Task: estimate the r²SCAN result for diopside-type MgCaGe<sub>2</sub>O<sub>6</sub>.
Answer: C44 62.1 GPa, C55 51.6 GPa, C66 48.2 GPa, C15 30.2 GPa, C25 22.4 GPa and C35 33.8 GPa

Q: What does r²SCAN give for Rh<sub>2</sub>TiMg (P4/mmm)?
A: The C11 is 296 GPa, the C12 is 120 GPa, the C13 is 94.5 GPa, the C33 is 243 GPa, the C44 is 73.5 GPa and the C66 is 87.9 GPa.

Q: What does r²SCAN give for Sc3CuO (Cmcm)?
A: The C11 is 194 GPa, the C12 is 71.2 GPa, the C13 is 68.9 GPa, the C22 is 161 GPa, the C23 is 74.1 GPa and the C33 is 181 GPa.

Q: What does r²SCAN give for MgCu<sub>2</sub>SiSeS<sub>3</sub> (Cm)?
A: The C46 is -0.3 GPa.

Task: estimate the r²SCAN result for Zn<sub>7</sub>Pt<sub>4</sub>La<sub>3</sub> (C2/m).
Answer: C46 2.3 GPa

Q: What does r²SCAN give for Ca3Zn8Al3 (Immm)?
A: The C44 is 40.0 GPa, the C55 is 40.6 GPa and the C66 is 52.8 GPa.

Task: estimate the r²SCAN result for Tm3FeSi3 (C2/m).
Answer: C46 3.3 GPa

Task: estimate the r²SCAN result for Sr3Mg2Sn4 (C2/m).
Answer: C44 23.8 GPa, C55 23.0 GPa, C66 39.1 GPa, C15 5.3 GPa, C25 -2.4 GPa and C35 -0.2 GPa